{"formula": "SrMg3Ir2", "sg": "No. 191", "xc": "DFT-r2SCAN", "unscreened plasma energy of free electrons [eV]": 3.57, "least unscreened plasma energy over polarisations [eV]": 2.20, "lowest plasmon [eV]": 6.25, "plasmonic quality −ε1/ε2 at 633 nm": 0.04, "sunlight absorbed by an opaque piece [%]": 42, "daylight through a 10 nm film [%]": 28}
{"formula": "Sr5ZnIn4", "sg": "No. 123", "xc": "DFT-r2SCAN", "resistivity times mean free path along worst axis [×10⁻¹⁶ Ω m²]": 20.6}
{"formula": "Sr2MgAg3Sn4", "sg": "No. 115", "xc": "DFT-r2SCAN", "interband ε2 (0.5 eV)": 53, "interband ε2 (0.75 eV)": 28, "interband ε2 (1 eV)": 23, "interband ε2 (1.25 eV)": 16, "interband ε2 (1.5 eV)": 11, "interband ε2 (2 eV)": 10}
{"formula": "HfTiO4", "sg": "P21212", "xc": "DFT-r2SCAN", "rms displacement at 298 K (Hf, a) [Å]": 0.059, "rms displacement at 298 K (Hf, b) [Å]": 0.058, "rms displacement at 298 K (Hf, c) [Å]": 0.064, "rms displacement at 298 K (Ti, a) [Å]": 0.073, "rms displacement at 298 K (Ti, b) [Å]": 0.074, "rms displacement at 298 K (Ti, c) [Å]": 0.064}